DFT results

crystal; space group; method; result
La2PtAgGe4; Amm2; r2SCAN meta-GGA; "elastic modulus c44 43.7 GPa; elastic modulus c55 39.5 GPa; elastic modulus c66 40.2 GPa"
BaGeO3; P-62m; r2SCAN meta-GGA; "elastic modulus c11 72.0 GPa; elastic modulus c12 32.4 GPa; elastic modulus c13 41.8 GPa; elastic modulus c33 193 GPa; elastic modulus c44 24.4 GPa"
Sc4GeP2; Cmcm; r2SCAN meta-GGA; "elastic modulus c11 151 GPa; elastic modulus c12 66.1 GPa; elastic modulus c13 51.0 GPa; elastic modulus c22 127 GPa; elastic modulus c23 68.1 GPa; elastic modulus c33 154 GPa"
MnPd6Bi; P4/mmm; r2SCAN meta-GGA; "elastic modulus c11 192 GPa; elastic modulus c12 134 GPa; elastic modulus c13 133 GPa; elastic modulus c33 183 GPa; elastic modulus c44 63.0 GPa; elastic modulus c66 62.6 GPa"